DFT results

According to r2SCAN+rVV10, amorphous Ge50Se17Te33 (remark: a learned potential made the glass) has a constant-volume specific heat (harmonic approximation, 500 K) of 0.268 kJ/(kg K) and a constant-volume specific heat (harmonic approximation, 600 K) of 0.269 kJ/(kg K).

At the r2SCAN+rVV10 level, amorphous Al2O3-ZrO2-La2O3-TiO2 (26.6 mol% ZrO2, 17.2 mol% TiO2 and 12.5 mol% La2O3, balance Al2O3) (remark: a learned potential made the glass) shows a constant-volume specific heat (harmonic approximation, 500 K) of 0.674 kJ/(kg K) and a constant-volume specific heat (harmonic approximation, 600 K) of 0.703 kJ/(kg K).